Simulation summary

- IrAsS (No. 29), temperature: 600 K: r2SCAN lattice thermal conductivity within one 100 nm grain (a) 8.9 W/(m K), lattice thermal conductivity within one 100 nm grain (b) 8.2 W/(m K), lattice thermal conductivity within one 100 nm grain (c) 9.3 W/(m K)